r2SCAN meta-GGA gives Ag6W3O8(TeO3)4 in C2/c, #15 a band gap pressure coefficient of -16.8 meV/GPa, a calculated band-gap deformation potential dE_g/d ln V of 0.86 eV, a calculated logarithmic volume derivative of the minimum direct bandgap of 0.67 eV and a bulk modulus of elasticity of 51.1 GPa.

r2SCAN meta-GGA predicts that intermetallic Ba3Ir4In4 in I-43m, #217 has an interband contribution to ε_2 at 0.5 eV of 45, an interband contribution to ε_2 at 0.75 eV of 37, an interband contribution to ε_2 at 1 eV of 13, an interband contribution to ε_2 at 1.25 eV of 17, an interband contribution to ε_2 at 1.5 eV of 18 and an interband contribution to ε_2 at 2 eV of 14.

HSE06 hybrid DFT gives Lu2TeH4 in R-3m, #166 an E_f of -0.87 eV atom⁻¹.

r²SCAN+rVV10 predicts that CaSn2Sb2 (calcium tin antimonide) in Cmcm, #63 has an unscreened Drude plasma frequency ħω_p of 3.71 eV, a lowest unscreened intraband plasma energy over electric-field directions of 1.75 eV, a lowest plasmon energy of 13.83 eV, a −ε_1/ε_2 at 633 nm of 0.56, a solar absorptance of an opaque sample of 30 % and a luminous transmittance T_lum for a 10 nm thin film of 15 %.